Computed values

Crystal; Symmetry; Method; Lowest zone-center optical phonon frequency (negative if imaginary) [cm^-1]; ρab (phonon-limited, 300 K) [μΩ-cm]; Phonon-limited electrical resistivity ρc at 300 K [μΩ-cm]; Electron-phonon mass enhancement parameter λ; Average distance an electron travels between collisions at 300 K [nm]
NaCdSi; P4/nmm; PBEsol; 84.18; 12.43; 51.16; 0.316; 11.22